With a dielectric-dependent hybrid+SOC, we obtain for the BaZrO3/LaInO3 heterojunction, coherently strained to (001)-oriented BaZrO3 (remark: this method failed a lab check: barrier for electrons) a conduction-band edge of the second layer above that of the first layer of -0.236 eV.